Calculated properties

Formula  Space group  Functional  Electron DOS effective mass [m_0]  Nc at 300 K [per cm³]  CB1–CB2 separation [eV]  mh* [m_0]  Density of states effective mass of holes [m_0]  Nv at 300 K [per cm³]
LiMg4Os2H13  P6_3/mmc  r²SCAN  2.2  8.4e+19  0.03  8.5  12  1.1e+21